DFT results

With r2SCAN+D3, we obtain for cubic perovskite BZO a volume of the conventional unit cell (5 atoms) of 73.75 Å³. Calculations on MoZn3 (P63/mmc, No. 194) with r2SCAN yield a volume of the conventional unit cell of 224.6 Å³ and a number of formula units Z of 4. With PBE, we obtain for BaTe3 (P-421m) a volume of the conventional unit cell (8 atoms) of 286.8 Å³. With r2SCAN, we obtain for Cs2RbAsF6 (Fm-3m) a volume of the conventional unit cell of 836.1 Å³ and a number of formula units Z of 4.